Calculated properties

compound	space group	system	functional	remark	result	measured
BaCa₂(PO₄)₂	R3̄	-	r²SCAN	-	in-plane electron effective mass m*ab 2.0 m0; effective mass of electrons along the crystallographic c axis 2.3 m0	-
Na3OCl	Pm-3m	Ce on Na's site	r²SCAN with HSE06 band edges	further charges may be stable	E_ZPL (electron capture, initial charge +3) 2.71 eV; Franck-Condon shift dFC for capture of an electron by a center of charge +3 1.59 eV; ⟨ħω⟩ (e⁻ capture, initial q = +3) 60 meV; lower bound on the Huang–Rhys factor S for electron capture in charge state +3 26.4; classical barrier height Eb for radiationless electron capture at defect charge +3 0.20 eV; peak emission energy Eem for electron capture at charge +3 (if radiative) 1.12 eV	-
rhombohedral tetraboron carbide	-	-	r²SCAN0	-	computed minimum direct band gap 3.44 eV	band gap = 2.1 eV (rhombohedral, 298 K, listed as direct)
Th₂CoC	Cmcm	-	r²SCAN	-	r2SCAN plasma frequency 3.75 eV; r2SCAN square-wire resistivity ρ (w = 8 nm, T = 300 K) 41.1 uOhm cm; Ziman resistivity ρe-ph at T = 77 K (r²SCAN) 8.13 uOhm cm; r2SCAN Drude scattering time τ at 300 K 7.4 fs; phonon-limited temperature coefficient of resistivity α (300 K) 0.363 % per K; resistivity ratio of the least conductive to the most conductive direction at the r2SCAN level 11.75	-
Sr₂CaPt₄In₃	P4̄m2	-	r²SCAN	-	density of states at the Fermi level with spin-orbit coupling 0.52 per eV per atom	-
Y₃AgAl₈	R3m	-	r²SCAN	-	NN Al–Al separation 2.73 Å; NN Ag–Al separation 2.91 Å; NN Y–Al separation 3.14 Å	-
RuO₂ (101) with a Cu₃Au (111) overlayer	-	-	r²SCAN+rVV10	-	ideal work of separation 1.93 J m-2; W_adh (upper limit 2 × metal surface energy) 1.93 J m-2; wetting angle θ 79 °; interface distance d_int 1.89 Å	-
Ti3Ru4Al	I4/mmm	-	r²SCAN	-	interband ε2 averaged over 800–2500 nm 14	-
Lu₂Ti₄Ga₃N₃	Cmcm	-	PBEsol	-	computed band-gap energy 0.00 eV	-
C₁₀H₁₄CoN₈O₂	C2/m	-	r²SCAN+rVV10	-	E_hull 232 meV atom⁻¹; cohesive energy Ec 4.66 eV per atom; ρ 1.60 g/cm^3	-
Sr₅As₂	C2/c	-	r²SCAN+rVV10	-	computed band-gap energy 0.00 eV	-
CaB2O4	Pbcn	-	r²SCAN	-	effective mass of electrons along the crystallographic c axis 0.39 m0; b-axis electron effective mass 0.60 m0; a-axis electron effective mass 0.70 m0	-
Ba₄AgAuO	Cmcm	-	r²SCAN	-	n(Ba 5p) per atom summed over filled states 5.9; occupied Ba 5p band center relative to the Fermi level -14.41 eV; n(Ag 4d) per atom summed over filled states 9.9; occupied Ag 4d band center relative to the Fermi level -4.94 eV; n(Au 5d) per atom summed over filled states 9.9; occupied Au 5d band center relative to the Fermi level -4.54 eV	-
Cs₂CaMgAg₂S₄	C222	-	SevenNet-0+D3(BJ) (machine-learned potential)	-	Voigt–Reuss–Hill shear modulus 10.41 GPa; polycrystalline Young's modulus (Hill) 27.34 GPa; Poisson's ratio from the Hill-averaged bulk and shear moduli 0.314; vL (polycrystal) 3.107 km s⁻¹; transverse elastic wave velocity in the polycrystal 1.619 km s⁻¹; ΘD (elastic) 177.2 K	-
Y₈GeSb₃Te₄	R3̄m	-	r²SCAN+rVV10	-	B0 66 GPa	-
Ca₂Bi₂Se₅	P3̄m1	Bi on the Se site (Bi_Se), Wyckoff 2d, x = 1/3, y = 2/3, z = 0.41, chemical potentials most favourable to this defect	r²SCAN+rVV10 with HSE06 band edges	further charges may be stable	defect formation energy at mid-gap 0.66 eV	-
YAgF4	P4/mmm	-	r²SCAN	-	NN Y–F separation 2.29 Å; NN Ag–F separation 2.54 Å	-
BaSrSTe	R3m	-	r²SCAN	-	B0 39 GPa	-
R-3m KErS2(0001) on Fm-3m HfO2(111)	-	-	r²SCAN+rVV10 with HSE06 band edges	4f levels left out	valence band offset (KErS₂ relative to HfO₂) 4.75 eV; conduction band offset (KErS₂ relative to HfO₂) 2.52 eV	-
C₉H₁₄BrN	P2₁	-	r²SCAN + SOC	-	VB spin splitting 2 meV; conduction-band spin splitting 0.00 meV	-
diantimony trisulfide	R3̄m	-	r²SCAN+rVV10	-	Pugh's ratio B/G 1.64; longitudinal sound velocity 3.80 km s⁻¹; speed of sound (transverse waves) 2.20 km s⁻¹; average sound speed v_avg 2.44 km s⁻¹; θD 251 K; minimum lattice contribution to the thermal conductivity 0.54 W/m·K	Sb2S3 (orthorhombic, Pnma): Debye temperature = 310 K
alpha-cristobalite silicon(IV) oxide	-	-	HSE06+BSE	-	binding energy E_bind of the lowest momentum-direct exciton 1.236 eV; real part of the complex refractive index at 589 nm with excitonic effects 1.540	refractive index = 1.484 (low-cristobalite, at 589 nm, 298 K, synthetic, mean index, white light, immersion); SiO2 (α-quartz, P3121): exciton binding energy = 0.6 eV (single crystal, approximate, absorption edge minus first exciton peak)
PdAu₃In₃Sn₃	P3m1	-	r²SCAN	-	orbital-resolved DOS at EF for Pd 4d (eV⁻¹ per Pd atom) 0.19; orbital-resolved DOS at EF for Au 5d (eV⁻¹ per Au atom) 0.098; orbital-resolved DOS at EF for In 5s (eV⁻¹ per In atom) 0.12; orbital-resolved DOS at EF for In 5p (eV⁻¹ per In atom) 0.28; orbital-resolved DOS at EF for Sn 5s (eV⁻¹ per Sn atom) 0.11; orbital-resolved DOS at EF for Sn 5p (eV⁻¹ per Sn atom) 0.36	-
LaPO₄ (010) with a Sn (100) overlayer	-	-	r²SCAN+rVV10	this method failed a lab check: a work of adhesion's change between two substrates	ideal work of separation 0.37 J m-2; W_adh (upper limit 2 × metal surface energy) 0.37 J m-2; wetting angle θ 112 °	-
Zn₂Ga₅	R3̄m	-	r²SCAN	-	density of electronic states at εF 0.34 per eV per atom	-
Se5S3	P1	at 4 GPa	rVV10	-	lowest optical-branch frequency at the BZ center (negative for an imaginary mode) 30.31 cm^-1	-
WMoVSe6	-	sheet	r²SCAN+rVV10	-	largest on-site spin moment 0.975 μ_B	-
In₂Nb₃Se₄S₂	P6̄m2	-	r²SCAN+rVV10	-	NN Nb–S separation 2.51 Å; NN Nb–Se separation 2.59 Å; NN In–S separation 3.07 Å	-
PbCuAsS3	Pmn21	-	HSE06+D3	-	formation energy -0.36 eV per atom	-
SrLaAu₃ (131) surface	Cmcm	-	PBEsol	-	electron work function 3.06 eV	-
YScZr₂N₄	Imma	-	r²SCAN	-	stiffness coefficient c44 154 GPa; stiffness coefficient c55 153 GPa; stiffness coefficient c66 179 GPa	-
Rb₂AsHCl₆	Cm	-	r²SCAN+rVV10	-	average QTAIM atomic volume of Rb 28.0 Å³; average QTAIM atomic volume of As 14.5 Å³; average QTAIM atomic volume of H 2.6 Å³; average QTAIM atomic volume of Cl 31.3 Å³	-